DFT results

Formula & Space group & Theory & Result \\
\hline
tetragonal magnesium metaborate & I$\bar{4}$ & r2SCAN & unit cell volume 115.6 Å³; number of formula units Z 2 \\
orthorhombic aluminum phosphate & Cmmm & OFR2 & unit cell volume (12 atoms) 97.36 Å³ \\